DFT results

According to r2SCAN, Ir1 La1 Mg1 Si2 in I4̄m2, tetragonal has an EFG asymmetry parameter η at the La site of 0.00, an EFG Vzz (Mg) of 0.31 ×10²¹ V/m² and an EFG asymmetry parameter η at the Mg site of 0.00.
According to r2SCAN, LiV2B6 in P6/mmm has an EFG asymmetry parameter η at the B site of 0.12, a magnitude of the B quadrupole coupling constant of 0.808 MHz and a highest pure quadrupole resonance frequency of boron of 0.405 MHz.
At the r2SCAN level, Au1 Co1 Pd1 in P4/nmm, tetragonal shows an EFG asymmetry parameter η at the Co site of 0.00.
According to r²SCAN+rVV10, sulvanite Cu₃NbTe₄ in P4̄3m, cubic has an EFG asymmetry parameter η at the Te site of 0.00.
At the r2SCAN level, Au8Ge2Bi in C2/m shows an EFG asymmetry parameter η at the Ge site of 0.99, a magnitude of the Ge quadrupole coupling constant of 20.7 MHz, a highest pure quadrupole resonance frequency of germanium of 3.16 MHz, an EFG Vzz (Bi) of -19.3 ×10²¹ V/m² and an EFG asymmetry parameter η at the Bi site of 0.45.
At the r2SCAN level, Nb2 Pt1 Rh1 in I4/mmm, tetragonal shows an EFG asymmetry parameter η at the Nb site of 0.00.
At the r2SCAN level, YbIr3B2 in P6/mmm shows an EFG asymmetry parameter η at the B site of 0.02.
According to r2SCAN, Au1 Rh1 Sn4 in P4/mmm, tetragonal has an EFG asymmetry parameter η at the Rh site of 0.00, an EFG Vzz (Sn) of -10.7 ×10²¹ V/m² and an EFG asymmetry parameter η at the Sn site of 0.95.
At the r2SCAN level, Ba1 Mg1 Si1 in P4/nmm, tetragonal shows an EFG asymmetry parameter η at the Si site of 0.00.
At the r²SCAN+rVV10 level, Bi1 Ca1 Cl6 Li1 in P3̄1c, trigonal shows an EFG asymmetry parameter η at the Bi site of 0.00, a magnitude of the Bi quadrupole coupling constant of 40.6 MHz, a highest pure quadrupole resonance frequency of bismuth of 6.77 MHz, an EFG Vzz (Cl) of 9.19 ×10²¹ V/m², an EFG asymmetry parameter η at the Cl site of 0.78 and a magnitude of the Cl quadrupole coupling constant of 18.1 MHz.
At the r2SCAN level, Cu3 Hf1 Pt4 in I4/mmm, tetragonal shows an EFG asymmetry parameter η at the Hf site of 0.00.
According to r2SCAN, LaNi4Sn12 in Im-3 has an EFG asymmetry parameter η at the Sn site of 0.90.